Calculated properties

compound, space group, case, method, remark, highest power factor over relaxation time (300 K) [×10¹⁰ W/(m K² s)], highest power factor over relaxation time (600 K) [×10¹⁰ W/(m K² s)], highest power factor over relaxation time (900 K) [×10¹⁰ W/(m K² s)]
Al₄(P₂S₆)₃, "C2, no. 5", p-type carriers, r2SCAN+SOC, -, 15, 25, 27
LaLuO₃, "R3̄c, no. 167", n-type carriers, r2SCAN+SOC, "The electrons are so heavy that they may hop rather than move in bands, which the calculation assumes", 13, 12, 11